DFT results

compound; space group; case; functional; remark; result
rhombohedral BaTiO3; -; Mo(i) defect; r2SCAN with HSE06 band edges; further charges may be stable; "unpaired electrons (charge +6) 0.00; unpaired electrons (charge +5) 1; unpaired electrons (charge +3) 3; unpaired electrons (charge +2) 4; unpaired electrons (charge +1) 3; unpaired electrons (charge 0) 0.00"
zinc-blende CdS; #216; Ta(i) defect; r2SCAN with HSE06 band edges; further charges may be stable; "unpaired electrons (charge +5) 0.00; unpaired electrons (charge +4) 1; unpaired electrons (charge +2) 1; unpaired electrons (charge +1) 2"
pyrochlore La2Zr2O7; -; V(La) defect; r2SCAN with HSE06 band edges; -; "unpaired electrons (charge +3) 0.00; unpaired electrons (charge +2) 1; unpaired electrons (charge +1) 0.00; unpaired electrons (charge 0) 1; unpaired electrons (charge -1) 0.00; unpaired electrons (charge -3) 0.00"
Cu2CdSnTe3S; #8; Co(Sn) defect; r2SCAN+rVV10 with HSE06 band edges; further charges may be stable; "unpaired electrons (charge 0) 3; unpaired electrons (charge -1) 4; unpaired electrons (charge -2) 3"
Bi3Ga5O12; #230; Si(Ga) defect, Wyckoff position 24d at (0.38, 0, 0.25); r2SCAN with HSE06 band edges; further charges may be stable; "unpaired electrons (charge +1) 0.00; unpaired electrons (charge 0) 1"
BaMgTe2O7; #40; N(O) defect, Wyckoff position 4b at (0.25, 0.49, 0.96); r2SCAN with HSE06 band edges; -; "unpaired electrons (charge +3) 0.00; unpaired electrons (charge +2) 1; unpaired electrons (charge +1) 0.00; unpaired electrons (charge 0) 1; unpaired electrons (charge -1) 0.00"
SbP5O14; #62; C(O) defect, Wyckoff position 8d at (0.12, 0.5, 0.68); r2SCAN with HSE06 band edges; -; "unpaired electrons (charge +2) 0.00; unpaired electrons (charge +1) 1; unpaired electrons (charge 0) 0.00; unpaired electrons (charge -1) 1; unpaired electrons (charge -2) 0.00"
chalcopyrite CdGeAs2; I-42d; O on As's site; r2SCAN+rVV10 with HSE06 band edges; -; "unpaired electrons (charge +1) 0.00; unpaired electrons (charge 0) 1; unpaired electrons (charge -1) 0.00"
calcium titanate-type MgAl2O4; -; Al(Mg) defect; r2SCAN with HSE06 band edges; -; "unpaired electrons (charge +1) 0.00; unpaired electrons (charge 0) 1; unpaired electrons (charge -1) 0.00"
Ga4Se3S; P63mc; S vacancy; r2SCAN+rVV10 with HSE06 band edges; -; "unpaired electrons (charge 0) 0.00; unpaired electrons (charge -1) 1; unpaired electrons (charge -2) 0.00"
3R-MoSeS; -; Se(Mo) defect; r2SCAN+rVV10 with HSE06 band edges; -; "unpaired electrons (charge 0) 0.00; unpaired electrons (charge -1) 1; unpaired electrons (charge -2) 0.00"
BaBiSbO6; #163; H(i) defect; r2SCAN with HSE06 band edges; further charges may be stable; "unpaired electrons (charge +1) 0.00; unpaired electrons (charge 0) 1"
monoclinic Ga2O3; -; V(Ga) defect, Wyckoff 4i, at 0.09 0 0.29 in direct coordinates; r2SCAN with HSE06 band edges; further charges may be stable; "unpaired electrons (charge +3) 0.00; unpaired electrons (charge +2) 1; unpaired electrons (charge +1) 2; unpaired electrons (charge -2) 1; unpaired electrons (charge -3) 0.00"
Ca2Pt3O8; #166; Pt(Ca) defect; r2SCAN with HSE06 band edges; further charges may be stable; "unpaired electrons (charge 0) 0.00; unpaired electrons (charge -2) 2"
Ca2TiSnSi2O10; #2; H(i) defect; r2SCAN with HSE06 band edges; further charges may be stable; "unpaired electrons (charge +1) 0.00; unpaired electrons (charge 0) 1"
Y4Ti3GeO14; #166; N(O) defect, Wyckoff site 18h, x = 0.14, y = 0.86, z = 0.69; r2SCAN with HSE06 band edges; -; "unpaired electrons (charge +3) 0.00; unpaired electrons (charge +2) 1; unpaired electrons (charge +1) 0.00; unpaired electrons (charge -1) 0.00"